Computed values

CuAsTe (Pnma) was studied in r2SCAN+rVV10, where its calculated bandgap equals 0.00 eV.
Within PET-OMAD-S+D3(BJ) (machine-learned potential), monoclinic CdCu2Se3SnTe (Cm) (-1.5% biaxial strain in the (010) plane, other dimensions held) is found to have a lowest zone-centre optic mode frequency (negative when imaginary) of 30.75 cm⁻¹.
tetragonal HfNiPtZn (I-4m2) was studied in r2SCAN meta-GGA, where its product of resistivity and electron mean free path along the least favourable axis equals 53.4 ×10⁻¹⁶ Ω m².
Within r2SCAN+rVV10, triclinic P2S7 (P-1) is found to have a vib. free energy (50 K) of 51 meV/atom, a vib. free energy (100 K) of 48 meV/atom, a vib. free energy (200 K) of 33 meV/atom, a vib. free energy (298 K) of 9 meV/atom, a vib. free energy (600 K) of -102 meV/atom and a vib. free energy (1000 K) of -307 meV/atom.
Within r2SCAN meta-GGA, rhombohedral CaO3Pt (R-3) is found to have an ab-plane effective electron mass of 2.6 m0 and an effective mass of electrons along the crystallographic c axis of 23 m0.
defect chalcopyrite zinc thiogallate was studied in r2SCAN meta-GGA (remark: signs depend on the cell's orientation), where its frequency-doubling coefficient d14 equals 16.0 pm/V and its frequency-doubling coefficient d31 equals -0.57 pm/V.
NaLi3Be2S4 (Cm) (at 2 GPa) was studied in HSE06 hybrid DFT, where its lowest zone-centre optic mode frequency (negative when imaginary) equals 95.14 cm⁻¹.
Within r2SCAN+rVV10, cubic Ge(110) covered by cubic AlAs(110), lattice match 2 (remark: this method missed its lab check) is found to have a valence-band edge of AlAs above that of Ge of -1.12 eV and a conduction-band edge of AlAs above that of Ge of 0.19 eV. In the lab, the interface of Ge with AlAs shows a valence band offset of 0.95 eV (Ge's edge is the higher) and a conduction band offset of 0.67 eV (AlAs's edge is the higher, average over several interfaces, amorphous or crystalline Ge, photoemission).
Within r2SCAN+rVV10, tetragonal AlCd2CuTe4 (I-42m) is found to have a formation enthalpy of -0.44 eV/atom.
Within r2SCAN meta-GGA, cubic F12Li4RbZn3 (Im-3) is found to have a V/N of 10.7 A^3/atom.
Within r2SCAN meta-GGA, Sc5Ag (Cm) is found to have a formation enthalpy of -0.04 eV/atom.
monoclinic NpPu2Rb3Te6 (C2/m) was studied in r2SCAN+rVV10, where its largest magnetic moment from the spin density integrated over an atomic sphere equals 4.99 μB.
A Se-on-S antisite defect (SeS) in monoclinic CdCu2SSe3Sn (Cm) (in the growth that favours it most) was studied in r2SCAN with HSE06 band edges, where its defect formation energy at the valence band maximum (q = 0) equals -0.06 eV.
Ag2IrO4 (C2/m) was studied in r2SCAN meta-GGA, where its electronic density of states at the Fermi level N(E_F) equals 0.44 per eV per atom.
triclinic Na2HPO4·H2O (P-1) was studied in r2SCAN meta-GGA, where its elastic modulus c11 equals 67.1 GPa, its elastic modulus c12 equals 30.0 GPa, its elastic modulus c13 equals 30.7 GPa, its elastic modulus c22 equals 85.2 GPa, its elastic modulus c23 equals 23.5 GPa and its elastic modulus c33 equals 86.2 GPa.
Holes in trigonal Bi2Sn2Te5 (P-3m1) was studied in HSE06+SOC, where its thermopower at 900 K for a doping level of 1e+18 cm⁻³ equals 92 μV K⁻¹, its thermopower at 900 K for a doping level of 1e+19 cm⁻³ equals 100 μV K⁻¹, its thermopower at 900 K for a doping level of 1e+20 cm⁻³ equals 152 μV K⁻¹ and its thermopower at 900 K for a doping level of 1e+21 cm⁻³ equals 93 μV K⁻¹.